First-principles data

| crystal | symmetry | theory | remark | net moment [μB/formula unit] |
|---|---|---|---|---|
| orthorhombic As2 Se4 Si1 | Pccm | rev-vdW-DF2 | - | 0.00 |
| monoclinic Ga1 Ni2 Ta3 | C2/m | r2SCAN meta-GGA | the magnetic order is undecided | 0.39 |
| orthorhombic F5 K2 Sm1 | Pnma | r2SCAN meta-GGA | 4f moments left out | 0.00 |
| trirutile iron tellurate | - | r²SCAN+U | - | 0.00 |
| trigonal Nb1 P18 Sb18 Sc35 | P3m1 | r2SCAN meta-GGA | - | 0.00 |
| orthorhombic C2 Li1 N3 Si4 | C2221 | r2SCAN meta-GGA | - | 0.00 |
| rhombohedral Co1 Pd3 | R-3m | HSE06 hybrid DFT | - | 2.95 |
| trigonal In4 K1 Sn1 Te6 | P-3m1 | r²SCAN+rVV10 | - | 0.00 |
| orthorhombic Ge3 Pd2 Ta1 | Pmc21 | r2SCAN meta-GGA | - | 0.00 |
| rhombohedral chromium(III) fluoride | R-3c | WC | other calculations of this phase find no net moment | 3.0 |
| Nb7Ru6B8 | P6/m | r2SCAN meta-GGA | - | 0.00 |
| orthorhombic Cr1 Zn5 | Cmmm | r2SCAN meta-GGA | - | 0.00 |